According to r²SCAN, Tc$_2$Sc$_5$C$_7$ (Cmmm) has an α²F-weighted log-average phonon energy from r2SCAN of 35.5 meV and a λ⟨ω²⟩ (r2SCAN) of 567 meV².